Crystal & Space group & Method & Result \\
\hline
Ca$_{2}$CoO$_{6}$Sb & #11 & r2SCAN+U & 2p orbital population per O atom (occupied states) 5.2; centre of gravity of the occupied O 2p states with respect to the top of the valence band -2.19 eV \\
BiCaSc & #139 & r2SCAN+rVV10 & intensity reflection coefficient at 450 nm 41 %; intensity reflection coefficient at 550 nm 36 %; intensity reflection coefficient at 633 nm 30 %; intensity reflection coefficient at 650 nm 28 % \\